tetragonal YAg6Al2 (space group P4/mmm, No. 123) / r2SCAN meta-GGA / reflectance at 450 nm: 57 % / reflectance at 550 nm: 70 % / reflectance at 633 nm: 75 % / reflectance at 650 nm: 76 %
tetragonal BaCa2Mg2 (space group P4/mbm, No. 127) / r2SCAN meta-GGA / average Ba Bader charge: 0.85 e / average Ca Bader charge: 1.10 e / average Mg Bader charge: -1.53 e
I41md NbP(001) on Fm-3m ZrC(100), fit 2 / r²SCAN+rVV10 / shortest distance across the interface: 2.25 angstrom
rhombohedral RbNiVO4 (space group R-3, No. 148) / HSE06 hybrid DFT / theoretical band gap: 4.17 eV